{"compound": "CaSeO4", "space_group": "I41/a", "system": "at 300 K", "method": "DFT (r2SCAN)", "third-order force as a percentage of the second-order force for classical thermal displacements": 15, "percentage contribution of four-phonon processes to the scattering of heat-carrying phonons": 5, "percentage contribution of tunneling to thermal conductivity": 7}
{"compound": "K2Sn3I8", "space_group": "C2/m", "method": "r2SCAN+rVV10", "V_zz(K) [×10²¹ V/m²]": -0.88, "asymmetry parameter η of the K EFG tensor": 0.23, "K quadrupolar coupling magnitude [MHz]": 1.29, "max. NQR freq. (K) [MHz]": 0.650}
{"compound": "hexagonal Zr₆Ge₂Si", "space_group": "P6̄2m, hexagonal", "method": "DFT (r2SCAN)", "shear modulus μ [GPa]": 75.0, "Young's modulus E [GPa]": 188, "Poisson's coefficient ν": 0.26, "ρ_calc [g/cm³]": 6.60, "bulk modulus [GPa]": 128, "universal elastic anisotropy index": 0.17}
{"compound": "Co2SbAs", "space_group": "Pmmn", "method": "DFT (r2SCAN)", "magnitude of the Co spin magnetic moment with spin-orbit coupling [μB]": 0.62}
{"compound": "cubic LaRh₄Bi₁₂", "space_group": "Im3̄, cubic", "method": "r2SCAN+rVV10", "bare Drude plasma energy [eV]": 2.47, "energy of the lowest plasmon mode [eV]": 14.35, "quasi-static Q_LSPR (−ε_1/ε_2) at 633 nm": 0.12, "solar-weighted absorptance of an optically thick sample [%]": 38, "visible transmittance T_vis at a film thickness of 10 nm [%]": 16, "average interband ε₂ between 800 and 2500 nm": 40}
{"compound": "orthorhombic CoIn₂ (1 0 0)", "space_group": "Fddd, orthorhombic", "system": "5.2 Å thick", "method": "DFT (r2SCAN)", "mean nearest-neighbour distance [angstrom]": 2.549, "extent of the slab's atomic coordinates along the surface normal [angstrom]": 3.907, "shortest interatomic distance [angstrom]": 2.396}
{"compound": "I-42d MgSiAs2(001) on Fd-3m Si(100), fit 3", "method": "r2SCAN+rVV10 with dielectric-dependent hybrid r2SCAN band edges", "remark": "this method missed its lab check", "valence-band edge of MgSiAs₂ above that of Si [eV]": -0.65, "conduction-band edge of MgSiAs₂ above that of Si [eV]": 0.22}
{"compound": "monoclinic Sn₄SeS₅", "space_group": "C2/m, monoclinic", "method": "r2SCAN+rVV10", "real part of the dielectric constant at a wavelength of 633 nm": 7.3, "dielectric loss factor ε″ at 633 nm wavelength": 6.8}
{"compound": "3R-MoS2", "space_group": "R3m", "method": "r2SCAN+rVV10", "ρ_calc [g/cm³]": 4.91, "ΔE vs. competing phases [meV per atom]": -258, "E_coh per atom [eV per atom]": 5.04, "expt.": "density 5.0098 g/cm³ (3R, single crystal); MoS2 (P63/mmc): cohesive energy 5.13 eV per atom (heats of formation)"}
{"compound": "orthorhombic Sr₂CaBi₂", "space_group": "Ibam, orthorhombic", "method": "r2SCAN+rVV10", "electron effective mass [mₑ]": 0.15}
{"compound": "CsTbZnSe3", "space_group": "Cmcm", "system": "Tb on Zn's site, in the growth that favours it most", "method": "r2SCAN+rVV10 with HSE06 band edges", "remark": "further charges may be stable", "E_form at the VBM (q = +1) [eV]": 0.08, "E_form at the VBM (q = -1) [eV]": 5.36}
{"compound": "tetragonal La₅Cu₅O₁₃ (2 1 0)", "space_group": "P4/m, tetragonal", "system": "terminated by O over LaCuO₂ and, on the other side, terminated by CuO over O and La₂CuO", "method": "DFT (r2SCAN)", "average surface energy of the two slab faces [J/m²]": 1.08, "mean surface stress (f_xx + f_yy)/2 (tension positive) [N/m]": 1.1}